{"formula": "TiTa5Ir2", "sg": "P-4m2, No. 115", "xc": "r2SCAN", "phonon energy at 50% accumulation of the 77 K electrical resistivity [meV]": 16}
{"formula": "Ba2Sb", "sg": "I4/mmm", "xc": "PBEsol + spin-orbit coupling", "phonon energy at 50% accumulation of the 77 K electrical resistivity [meV]": 5.6}